DFT results

1. Sc4ZnC2Pb in P-6m2: r²SCAN-L conventional cell volume (Z = 1) 144.0 Å³
2. ScHf4TaGe4 in P4/m: DFT (PBEsol) cell volume V 180.4 Å³, number of formula units Z 1, volume per atom 18.04 Å³
3. orthorhombic K2MnS2 in Ibam, No. 72: r2SCAN meta-GGA volume of the unit cell (Z = 4) 533.6 Å³
4. monoclinic SnSi3 in P2/m, No. 10: DFT-LDA unit cell volume 179.7 Å³, number of atoms in the cell 8
5. orthorhombic RbTlSO4 in Cmcm, No. 63: r2SCAN meta-GGA unit cell volume (28 atoms) 517.7 Å³, volume per atom 18.49 Å³
6. triclinic Lu5SbTeO12 in P1, No. 1: rev-vdW-DF2 cell volume (19 atoms) 250.9 Å³
7. ScZr3N in Pm-3m: r2SCAN meta-GGA unit cell volume (5 atoms) 95.30 Å³, volume per atom 19.06 Å³
8. Ca5Pd2Ge in Cmcm: r2SCAN meta-GGA volume of the conventional unit cell 854.7 Å³, number of atoms in the cell 32